Simulation summary

Q: What does Meep, on r²SCAN with the gap of HSE06 give for Ti2CoRu2IrAl2 (space group R3m)?
A: The wire grid's extinction ratio at 365 nm is 51.9 dB and the wire grid's transmittance at 365 nm is 53 %.